Computed values

optPBE-vdW run on Sn2SiC (P3m1, No. 156) finished: unit-cell volume = 89.12 Å³, number of formula units Z = 1